Computed values

At the PBEsol level, HfSiGe2O8 (space group Cmmm, orthorhombic) shows an average ε∞ of 4.383 and a mean long-wavelength refractive index of 2.094. According to PBEsol, pyroxene-type BiGaO3 (uniaxially strained by +2.4% along [001]) has an average ε∞ of 5.274 and a mean long-wavelength refractive index of 2.296. According to PBEsol, Ca2ZrSiO6 (space group P4/mmm, tetragonal) ((1+1) SL) has an average ε∞ of 4.339, a mean long-wavelength refractive index of 2.083 and an optical birefringence (extraordinary minus ordinary) of -0.067. According to LDA, Mg2BN2Br (space group C2/c, monoclinic) (at p = 2 GPa) has an average ε∞ of 3.800 and a mean long-wavelength refractive index of 1.949. At the PBEsol level, Ag2Au2SnPbO4 (space group C2, monoclinic) ((001) in-plane biaxial strain of -0.5%) (remark: doubtful) shows an average ε∞ of 9.813 and a mean long-wavelength refractive index of 3.132. According to r2SCAN+D3(BJ)-ATM, Mg4InGaAs2N8 (space group Pm) has an average ε∞ of 4.847 and a mean long-wavelength refractive index of 2.201. At the HLE16 level, cesium lutetium ruthenium hydride (CsLuRuH6) (space group F-43m, cubic) shows an average ε∞ of 4.888, a mean long-wavelength refractive index of 2.211 and an optical birefringence (extraordinary minus ordinary) of 0.000. According to AK13, potassium indium chloride (KInCl3) (space group R3, rhombohedral) has an average ε∞ of 2.728 and a mean long-wavelength refractive index of 1.652. At the PBEsol level, Ga2In2BN5 (space group Imm2, orthorhombic) (remark: doubtful) shows an average ε∞ of 7.420 and a mean long-wavelength refractive index of 2.724. At the r2SCAN level, ordered Y2Al0.5Ga0.5N3 (space group C2/m, monoclinic) shows an average ε∞ of 8.054 and a mean long-wavelength refractive index of 2.838. At the PBEsol level, magnesium zinc oxide (MgZn5O6) (space group P-3m1, trigonal) (remark: doubtful) shows an average ε∞ of 4.978 and a mean long-wavelength refractive index of 2.231. At the r2SCAN+D3(BJ)-ATM level, ordered In0.4Ga0.2Al0.4N (space group I-4m2, tetragonal) shows an average ε∞ of 5.778 and a mean long-wavelength refractive index of 2.404.